Computed values

| compound | space group | experiment | functional | result |
|---|---|---|---|---|
| Rb<sub>2</sub>AuBi | Cmcm | - | r2SCAN | average electron effective mass 0.23 m_0 |
| SrBi<sub>2</sub>O<sub>6</sub> | P6<sub>3</sub>/mcm | - | r2SCAN+SOC | undoped conductivity σ divided by scattering time τ at 900 K 0.00029 ×10¹⁸ per Ω m s |
| Nb<sub>5</sub>Sb<sub>4</sub> | I4/m | density 8.17 g/cm³ | r2SCAN+rVV10 | mass density 8.29 g/cm³; energy relative to competing phases -15 meV atom⁻¹; crystal binding energy relative to isolated atoms 5.39 eV/atom; N(E<sub>F</sub>) 0.45 per eV per atom |
| Sm2TlTe | Fm-3m | - | HSE06 | mass density 9.16 g/cm³; energy relative to competing phases 358 meV atom⁻¹ |